DFT results

Ru3IrO8 (Immm) by HSE06 → calculated smallest direct gap 0.25 eV